## Mn₇Co [No. 139]
GGA-PBEsol results
cell volume: 168.1 Å³
number of formula units Z: 2

## MgAg₂ [No. 12]
EAM (force field) results
remark: doubtful: it relaxed to a cell whose proportions differ from the given one's by over 8%
cell volume (Z = 4): 223.5 Å³
volume per atom: 18.62 Å³

## As₂S₃ [No. 62]
PET-OMat-S+D3(BJ) (machine-learned potential) results
cell volume (20 atoms): 420.6 Å³

## Ta₂VPd₉ [No. 123]
r²SCAN results
cell volume: 182.0 Å³
number of atoms in the cell: 12

## Ba₄SnF₁₀ [No. 87]
GGA-PBEsol results
cell volume: 564.0 Å³
number of atoms in the cell: 30

## K3PaSn2S6 [C2/m]
r2SCAN+rVV10 results
cell volume: 642.0 Å³
number of atoms in the cell: 24

## BaHgAsH [No. 129]
HSE03 results
remark: doubtful: it relaxed to a cell whose proportions differ from the given one's by over 8%
cell volume (8 atoms): 185.0 Å³

## MgZnSe₂ [No. 74]
AM05 results
cell volume: 620.2 Å³
number of formula units Z: 8